Task: estimate the HISS result for HfTaN (Cmmm).
Answer: cell volume V 170.9 Å³ and number of formula units Z 4